Calculated properties

- monoclinic C7H8FNO2S [P21/c]: r²SCAN+rVV10 electron mass (along b) 1.1 m_e, electron mass (along c) 2.0 m_e
- monoclinic NdBiO4 [P2/c]: r2SCAN meta-GGA electron mass (at 12° from a) 0.36 m_e, electron mass (at 12° from the normal to the ab plane) 0.50 m_e, electron mass (along b) 0.53 m_e
- monoclinic GdIn3S6 [P21/m]: r2SCAN meta-GGA electron mass (at 7° from [10−1]) 0.23 m_e, electron mass (along b) 0.24 m_e, electron mass (at 5° from [101]) 0.40 m_e
- triclinic BaCo2(P2O7)2 [P-1]: r²SCAN+U electron mass (at 28° from [1−10]) 44 m_e
- Al2Se3 [Imm2]: r²SCAN+rVV10 electron mass (along a) 0.24 m_e, electron mass (along b) 0.45 m_e, electron mass (along c) 0.67 m_e
- monoclinic FeF6 [C2/c]: r²SCAN+U+rVV10 electron mass (along a) 3.3 m_e, electron mass (normal to the ab plane) 15 m_e, electron mass (along b) 24 m_e
- orthorhombic anhydrous magnesium sulfate (MgSO4) [Pmn21]: r2SCAN meta-GGA electron mass (along c) 0.49 m_e, electron mass (along b) 0.50 m_e, electron mass (along a) 0.51 m_e
- MgHgI2 [R-3m]: r²SCAN+rVV10 electron mass (in the ab plane) 0.34 m_e, electron mass (along c) 0.75 m_e